* intermetallic Y2IrPt3Al4 in P-4m2: DFT (r2SCAN) absorption of a small sphere in water (400 to 700 nm) 22 μm²/μm³, absorption of a small sphere in water (700 to 1350 nm) 5.7 μm²/μm³
* intermetallic AgAl, thin film exposing the (100) face, thickness ≈ 9 Å, indexed as {110} in the underlying cubic cell, Ga substituted for the outermost Al: DFT-PBEsol calculated band gap 0.00 eV
* AuSbTe in C2/c, temperature: 600, bands: hse06, carriers: electrons, doping: 19: phonons at Γ and the response to a field (r²SCAN+rVV10) static permittivity, as AMSET was given it 41.4, polar phonon's effective energy 13 meV
* intermetallic La8ScMg2 in C2/m: DFT (r2SCAN) electrons per atom (filled shells, La 5d) 2.5, band centre from the Fermi level (filled shells, La 5d) -0.89 eV, electrons per atom (filled shells, La 4f) 0.1, band centre from the Fermi level (filled shells, La 4f) -0.55 eV, electrons per atom (filled shells, Sc 3d) 1.5, band centre from the Fermi level (filled shells, Sc 3d) -0.68 eV
* C14H10O4N2 in P-1: r²SCAN+rVV10 elastic constant (C44) 56.2 GPa, elastic constant (C55) 16.3 GPa, elastic constant (C66) 13.2 GPa, elastic constant (C14) 6.9 GPa, elastic constant (C15) 3.6 GPa, elastic constant (C16) 2.0 GPa
* Ce2O2S in P-3m1: DFT (r2SCAN) effective density of valence states at 300 K 1.4e+20 per cm³, distance to the next valence band of its spin 0.21 eV, distance to the valence top of the other spin 2.83 eV
* cadmium beryllium sulfide (Cd3BeS4) in I-42m, point defect Cl(S): hybrid DFT (HSE06) transition level above valence band (+1/0) 2.67 eV, transition level below conduction band (+1/0) 0.04 eV
* ordered TiSn0.5Si1.5 in Pmmn: DFT-PBEsol phonon-limited resistivity at 300 K along the best direction 20.55 μΩ cm, ratio of the highest to the lowest resistivity by direction 4.09, phonon-limited resistivity at 77 K by Ziman's formula 2.75 μΩ cm, rise of the phonon-limited resistivity with temperature at 300 K 0.406 % per K, Drude lifetime of the electrons at 300 K 24.2 fs, plasma energy in PBEsol 2.62 eV